Calculated properties

Nb3Te0.5Sn0.5 (Pm-3n), random alloy; r²SCAN; average nearest-neighbor distance d(Nb–Te): 2.95 Å; average nearest-neighbor distance d(Nb–Sn): 2.96 Å
GdAlxSc1−xO3 (x = 0.125) (Pnma), randomly substituted solid solution; r²SCAN; average nearest-neighbor distance d(Al–O): 1.97 Å; average nearest-neighbor distance d(Sc–O): 2.10 Å
InVxP1−xO4 (x = 0.5) (Cmcm), randomly substituted solid solution; r²SCAN; average nearest-neighbor distance d(V–O): 1.71 Å; average nearest-neighbor distance d(P–O): 1.55 Å
CoxRh1−xGa (x = 0.5) (Pm-3m), randomly substituted solid solution; r²SCAN; average nearest-neighbor distance d(Co–Ga): 2.52 Å; average nearest-neighbor distance d(Rh–Ga): 2.57 Å